Computed values

Ir3 Y1 (space group #166), (0001) facet, terminated by Ir over Y
functional: r2SCAN
work function: 3.46 eV

C18H8S6 (space group P21/c)
functional: r2SCAN+rVV10 shifted to the HSE06 gap
calculated offset of the absorption onset above the band gap: 0.01 eV
E_onset (direct absorption, α = 10/μm): 2.22 eV
direct-transition absorption coefficient α(589 nm): 0.00 per μm

Ba2 Na3 Np1 O6 (space group #12)
functional: r2SCAN+U
net magnetization: 0.17 μ_B/atom

Mg6 Pt2 Sn1 (space group #71)
functional: r2SCAN
DOS(E_F): 0.38 per eV per atom

ZnGa2S4 (space group P-42m), Li on Zn's site
functional: r2SCAN with HSE06 band edges
remark: further charges may be stable
ZPL energy for electron capture by the 0 charge state: 2.40 eV
lattice reorganization energy λ (e⁻ capture, initial q = 0): 0.69 eV
⟨ħω⟩ (e⁻ capture, initial q = 0): 29 meV
Huang–Rhys factor (lower bound) for electron capture in the 0 charge state: 23.8
classical NMP barrier (e⁻ capture, initial charge state 0): 1.07 eV
luminescence band maximum for radiative capture of an electron by the defect with charge 0: 1.71 eV

Nb3 Sb2 Te5 (space group #217), v_Te, multiplicity 8, Wyckoff letter c, fractional position 0.34, 0.34, 0.34
functional: HSE06
(-2/-1) thermodynamic transition level above the valence band edge: 1.04 eV
(-2/-1) thermodynamic transition level below the conduction band edge: 0.21 eV
(-3/-2) thermodynamic transition level above the valence band edge: 1.09 eV
(-3/-2) thermodynamic transition level below the conduction band edge: 0.16 eV

Ag2 Se3 Si1 (space group #14), Se_Si
functional: r2SCAN with HSE06 band edges
remark: further charges may be stable
zero-phonon line for hole capture in charge state -1: 0.99 eV
reorganization energy for hole capture by the q = -1 defect: 0.38 eV
mean phonon energy of the q → q + 1 hole-capture transition with q = -1: 13 meV
lower limit of the Huang-Rhys parameter for hole capture at q = -1: 29.4
classical hole capture barrier from the configuration coordinate diagram (initial charge -1): 0.25 eV
photoluminescence peak energy for radiative recombination of a valence-band hole with the defect in charge state -1: 0.62 eV

As2 Ba1 Co2 O8 (space group #148)
functional: r2SCAN+U
% change in a per 1% change in cell volume: 0.09
percent change in lattice parameter c per 1% change in volume: 0.82

As3 B1 Ga2 In1 P1 (space group #8)
functional: PBEsol
atomic volume: 20.8 Å^3/atom

Mn1 O6 Ti1 W1 (space group #163)
functional: HSE06
electronic part of the relative permittivity (ε_el): 5.17
index of refraction: 2.27
birefringence δ: 0.351
reflectivity below the band gap: 0.151
clamped-ion polarisability: 14.2 Å³ per formula unit

B1 H6 K1 N2 (space group #4), negative charge carriers (e⁻)
functional: HSE06 + spin-orbit coupling
absolute Seebeck coefficient S(T = 900 K) at doping level N = 1e+18 cm⁻³: -729 uV/K
absolute Seebeck coefficient S(T = 900 K) at doping level N = 1e+19 cm⁻³: -531 uV/K
absolute Seebeck coefficient S(T = 900 K) at doping level N = 1e+20 cm⁻³: -334 uV/K
absolute Seebeck coefficient S(T = 900 K) at doping level N = 1e+21 cm⁻³: -148 uV/K

monoclinic Pb2O3(10-1) covered by monoclinic TaAs2(20-1)
functional: r2SCAN+rVV10 with HSE06 band edges
remark: this method failed a lab check: a barrier's change between two metals on one substrate
φ_Bn: 0.54 eV
φ_Bp: 1.45 eV

LiPb2SbTe4 (space group P2/m)
functional: HSE06
calculated min. direct gap: 0.29 eV
calculated E_gap with SO coupling: 0.00 eV

Mo4 S7 (space group #6)
functional: r2SCAN+rVV10
atomic volume: 18.8 Å^3/atom

Mg1 Sc2 Ti1 (space group #123)
functional: r2SCAN
maximum sphere-projected spin moment: 1.15 μB

Ag3 F14 Zr2 (space group #2)
functional: r2SCAN
average Bader volume per Ag atom: 15.3 Å^3
average Bader volume per Zr atom: 9.6 Å^3
average Bader volume per F atom: 15.2 Å^3

Ba2 Co1 O5 Y1 (space group #14)
functional: HSE06
calculated min. direct gap: 3.34 eV

Ba4 O10 Zr3 (space group #139), negative charge carriers (e⁻)
functional: HSE06 + spin-orbit coupling
max. power factor/τ (Seebeck magnitude ≥ 100 μV/K, T = 300 K): 5.8 ×10¹⁰ W/(m K² s)
max. power factor/τ (Seebeck magnitude ≥ 100 μV/K, T = 600 K): 14 ×10¹⁰ W/(m K² s)

Ag8 Au1 Mg2 (space group #12)
functional: r2SCAN
V_zz at the Mg nucleus: 0.22 ×10²¹ V/m²
magnitude of the Mg quadrupole coupling constant: 1.04 MHz
position of the highest-frequency peak in the magnesium NQR spectrum: 0.311 MHz

ScTi9N9 (space group P-1)
functional: r2SCAN
unscreened plasma frequency: 3.18 eV
Fermi-surface rms average of v_F: 3.16 ×10⁵ m/s
ρλ: 16.8 ×10⁻¹⁶ Ω m²
minimum plasma frequency: 2.77 eV
max. plasma freq.: 3.49 eV
ρ × λ (best axis): 14.4 ×10⁻¹⁶ Ω m²

K2LiUSe4 (space group P2/m)
functional: r2SCAN+rVV10
conduction-band effective mass: 8.20 m₀

Cd1 Sc2 Se4 (space group #227), Mg_Sc, defect formation energy minimized over growth conditions
functional: r2SCAN+rVV10 with HSE06 band edges
energy of formation for net charge 0 with the electron chemical potential at the VBM: 1.06 eV
energy of formation for net charge -1 with the electron chemical potential at the VBM: 1.11 eV

Cs2 K2 O5 Te1 (space group #136), at 300 kelvin
functional: r2SCAN
ω at 50% κ_ph accumulation (100 nm grains): 37 1/cm
ω at 90% κ_ph accumulation (100 nm grains): 373 1/cm

O7 Ti2 V2 (space group #1)
functional: r2SCAN+U
phonon contribution to the Helmholtz free energy (T = 50 K): 72 meV per atom
phonon contribution to the Helmholtz free energy (T = 100 K): 71 meV per atom
phonon contribution to the Helmholtz free energy (T = 200 K): 63 meV per atom
phonon contribution to the Helmholtz free energy (T = 298 K): 49 meV per atom
phonon contribution to the Helmholtz free energy (T = 600 K): -30 meV per atom
phonon contribution to the Helmholtz free energy (T = 1000 K): -190 meV per atom